Ba₂CaH₂O₂ in I4/mmm; HSE06; unit cell volume 272.3 Å³; number of atoms in the cell 14